First-principles data

CoMgSi3 (Cmmm) was studied in DFT-r2SCAN, where its field gradient Vzz (Mg) equals 1.01 ×10²¹ V/m², its field gradient's asymmetry (Mg) equals 0.07, its quadrupole coupling size (Mg) equals 4.84 MHz, its highest NQR line (Mg) equals 1.45 MHz, its field gradient Vzz (Co) equals -2.88 ×10²¹ V/m² and its field gradient's asymmetry (Co) equals 0.27.